Calculated properties

AgFe (space group P4/mmm) / rSCAN (remark: doubtful: it includes the strain energy of another functional's geometry) / alloy formation energy referenced to the Fm-3m phases of silver and iron -154.1 meV/atom